| Crystal | Space group | Theory | Softest optical mode frequency at q = 0 (negative if unstable) [1/cm] | ε_∞ (isotropic average) | Zero-frequency electronic refractive index (directional average) |
|---|---|---|---|---|---|
| monoclinic CsInTe2 | C2 | PBEsol | 19.81 | 5.009 | 2.238 |